crystal; space group; system; functional; result
Mo2O4(P2O7); Pnma; Cl on O's site, site 4c at 0.05 0.25 0.08, in the growth that favours it most; r2SCAN with HSE06 band edges; formation energy with Fermi level in mid gap 0.61 eV
hexagonal FeInO3; P63/mmc; start: r²SCAN; spin-polarised G0W0 from r2SCAN (with r2SCAN+U's spin-orbit coupling added); "band gap by G0W0 from r2SCAN with spin-orbit coupling 2.38 eV; splitting of the conduction edge between the spins by G0W0 from r2SCAN with spin-orbit coupling 0.00 eV; margin from the conduction edge up to the lowest empty d level by G0W0 from r2SCAN with spin-orbit coupling 0.00 eV"